Calculated properties

| Formula | Symmetry | Functional | Remark | Result |
|---|---|---|---|---|
| Ir<sub>2</sub>CaSr | Amm2, orthorhombic | r²SCAN | - | unit cell volume 210.7 Å³; number of formula units Z 2 |
| Bi<sub>2</sub>InAu<sub>2</sub> | P2<sub>1</sub>/m, monoclinic | SevenNet-0 (machine-learned potential) | doubtful: it relaxed to a cell whose proportions differ from the given one's by over 8% | unit-cell volume 268.2 Å³; number of atoms in the cell 10 |
| In<sub>2</sub>Cu<sub>2</sub>Pt<sub>4</sub>B | I4/mmm, tetragonal | r²SCAN | - | conventional cell volume 266.4 Å³; number of formula units Z 2 |
| CrSrF<sub>6</sub> | P312, trigonal | PBEsol+U | - | unit cell volume 124.2 Å³; number of formula units Z 1 |